Calculated properties

We ran r2SCAN + spin-orbit coupling on AuGeP (C2) (remark: The undoped crystal's own electrons and holes change the coefficient by 10 μV/K or more up to 10¹⁸ per cm³ at 600 K and up to 10¹⁹ at 900 K, and the second set's often at heavier doping and lower temperature too. Those values hang on the gap, and on giving electrons and holes the same relaxation time. r2SCAN usually makes a gap too narrow. HSE06 gives these bands a gap of 0.57 eV) and found that its undoped conductivity σ divided by scattering time τ at 300 K is 0.0011 ×10¹⁸ per Ω m s, its undoped conductivity σ divided by scattering time τ at 600 K is 0.15 ×10¹⁸ per Ω m s and its undoped conductivity σ divided by scattering time τ at 900 K is 1.1 ×10¹⁸ per Ω m s. We ran r2SCAN+rVV10 on α-Ta(100) on a cubic NbN(100) substrate and found that its work of separation W$_{sep}$ is 2.90 J/m2, its shortest distance across the interface is 2.20 angstrom and its contact potential difference (CPD) is 0.659 eV. When CsScGeBr$_{6}$ (P312) (at 2 GPa) is calculated with HSE06, the calculated energy gap is 3.43 eV. When TaCu$_{4}$Au (F$\bar{4}$3m) is calculated with r2SCAN, the shear modulus G is 93.2 GPa, the elastic modulus (E) is 242 GPa, the Poisson's ratio ν is 0.30, the density is 13.4 g/cm³, the bulk modulus −V(∂P/∂V) is 198 GPa and the A$_{U}$ is 0.04. When AuNp(PO$_{4}$)$_{2}$ (P$\bar{1}$) is calculated with r2SCAN, the magnitude of the Np spin magnetic moment with spin-orbit coupling is 1.74 μ_B and the spin contribution to the total magnetic moment with SOC is 1.88 μB per formula unit. We ran r2SCAN on Cu3TaSe2S2 (Cmm2) and found that its electric field gradient V$_{zz}$ at Ta is 2.58 ×10²¹ V/m², its asymmetry parameter η of the Ta EFG tensor is 0.65, its magnitude of the Ta quadrupole coupling constant is 198 MHz, its Ta NQR frequency ν$_{NQR}$ (highest line) is 40.4 MHz, its electric field gradient V$_{zz}$ at Se is -7.40 ×10²¹ V/m² and its asymmetry parameter η of the Se EFG tensor is 0.14. We ran r2SCAN on Cs$_{3}$LaF$_{7}$ (Cm) and found that its mean atomic volume is 25.0 Å³/atom. When KSrBP$_{2}$O$_{8}$ (Cc) is calculated with r2SCAN, the minimum boron–oxygen bond distance d$_{min}$ is 1.44 angstrom, the minimum phosphorus–oxygen bond distance d$_{min}$ is 1.50 angstrom, the minimum strontium–oxygen bond distance d$_{min}$ is 2.44 angstrom and the minimum potassium–oxygen bond distance d$_{min}$ is 2.76 angstrom. When Sr$_{3}$CoFe$_{2}$O$_{9}$ (C2/m) is calculated with r2SCAN+U, the mean atomic volume is 11.4 Å³/atom. When Sc$_{5}$Sb$_{3}$ (P6$_{3}$/mcm) is calculated with r2SCAN, the density of states at the Fermi level with spin-orbit coupling is 0.61 per eV per atom. When Ag$_{2}$MnCl$_{6}$ (R$\bar{3}$) is calculated with r2SCAN+U+rVV10, the minimum manganese–chlorine bond distance d$_{min}$ is 2.30 angstrom and the minimum silver–chlorine bond distance d$_{min}$ is 2.54 angstrom. We ran r2SCAN+rVV10 on Ba2SrSb2 (P21/c) and found that its bulk-to-shear modulus ratio is 3.21, its compressional wave velocity is 2.85 km s⁻¹, its sound velocity v$_{T}$ (shear mode) is 1.34 km s⁻¹, its average acoustic velocity is 1.51 km s⁻¹, its Debye temperature θ$_{D}$ is 127 K and its minimum phonon thermal conductivity is 0.25 W/mK. When SrVO3 on ZnO(000-1) is calculated with r2SCAN, the specific interfacial energy is 0.75 J/m2. We ran r2SCAN+rVV10 on C$_{6}$H$_{4}$N$_{2}$O$_{7}$U (C2) and found that its bulk modulus B$_{0}$ is 19 GPa. When SrAlF5 (P212121) is calculated with r2SCAN, the E above hull is 10 meV atom⁻¹, the cohesive energy of the solid is 5.44 eV/atom and the density is 4.06 g/cm³. When amorphous B$_{0.58}$Si$_{0.24}$Y$_{0.18}$O$_{1.62}$ is calculated with r2SCAN+rVV10 (remark: a learned potential made the glass), the harmonic phonon specific heat at 500 K is 0.903 J/g·K and the harmonic phonon specific heat at 600 K is 0.969 J/g·K. When face-centered cubic Pt(110) on a monoclinic CaGa$_{4}$O$_{7}$(110) substrate is calculated with r2SCAN+rVV10, the shortest distance across the interface is 2.04 angstrom and the potential step due to the interface dipole is 0.766 eV. When the K$_{2}$PuCl$_{6}$(1 1 0) surface (C2/m) (11.7 Å film) is calculated with LDA+U, the largest atomic spin magnetic moment is 3.996 μ_B. We ran PBEsol on LiIrNiGa (F$\bar{4}$3m) (remark: without LO-TO splitting) and found that its highest Γ-point phonon frequency is 487 cm^-1. We ran r2SCAN on Y$_{2}$ScGaO (P4/mmm) and found that its average Y Bader charge is 1.36 e, its average Sc Bader charge is 1.21 e, its average Ga Bader charge is -2.32 e and its average O Bader charge is -1.61 e. We ran r2SCAN+D3(BJ) on NbCl3Br (C2/m) and found that its mean atomic volume is 25.6 Å³/atom. We ran r2SCAN+rVV10 on cubic SiC$_{2}$N$_{4}$(111) on a hexagonal MoS$_{2}$(0001) substrate and found that its shortest distance across the interface is 2.33 angstrom. When Mg$_{7}$Rh (R$\bar{3}$m) is calculated with r2SCAN, the ρλ product along the least favorable axis is 13.4 ×10⁻¹⁶ Ω m². We ran r2SCAN on the (100) surface of purple plague (AuAl2) (Fm-3m) (ending in half a plane of Au over 2 Al) and found that its mean in-plane tensile surface stress is 0.3 N/m. When HoRh$_{3}$C (Pm$\bar{3}$m) is calculated with r2SCAN, the heat of formation is -0.60 eV/atom. We ran r2SCAN+rVV10 on a film of Cd(0001) on VC(001) (rock salt type) and found that its work of separation W$_{sep}$ is 1.03 J/m2, its metal–substrate work of adhesion W$_{a}$ (not exceeding 2σ_metal) is 0.92 J/m2, its wetting angle θ is 0 degrees and its interfacial spacing d is 2.65 angstrom. We ran r2SCAN on Y$_{2}$Zr$_{2}$O$_{5}$Se$_{2}$ (I4/mmm) (remark: without LO-TO splitting) and found that its highest Γ-point phonon frequency is 825 cm^-1. When Th$_{4}$Si$_{3}$S (I4/mmm) is calculated with r2SCAN, the DOS at the Fermi level is 0.41 per eV per atom. When the O 1s core level of Ba$_{4}$Sn$_{3}$O$_{10}$ (I4/mmm) (reference: IrO2, in space group 136) is calculated with r2SCAN, the core-level binding energy referenced to the VBM is 527.77 eV, the XPS binding energy shift is -2.23 eV, the initial-state component of the XPS chemical shift is -3.71 eV and the screening contribution to ΔE$_{B}$ is 1.48 eV. We ran r2SCAN+rVV10 on BaSrMgSbP (Cmc2$_{1}$) and found that its electric field gradient V$_{zz}$ at Ba is 9.07 ×10²¹ V/m², its asymmetry parameter η of the Ba EFG tensor is 0.75, its magnitude of the Ba quadrupole coupling constant is 51.7 MHz, its Ba NQR frequency ν$_{NQR}$ (highest line) is 28.2 MHz, its electric field gradient V$_{zz}$ at Sr is -3.13 ×10²¹ V/m² and its asymmetry parameter η of the Sr EFG tensor is 0.90. We ran r2SCAN on La$_{3}$ZnAl$_{3}$Ge$_{2}$ (P$\bar{6}$2m) and found that its free-carrier plasma energy without interband screening is 2.17 eV, its lowest bare plasma energy over all polarisations is 2.07 eV, its lowest plasmon excitation energy is 13.62 eV, its solar absorptivity of the opaque material is 41 %, its visible light transmittance of a 10 nm film is 15 % and its width of the hyperbolic region is 0.00 eV. We ran PET-OMat-S (machine-learned potential) on half-Heusler MgPtSb (F$\bar{4}$3m) (-1% biaxial strain in the (110) plane) and found that its mean atomic volume is 21.2 Å³/atom.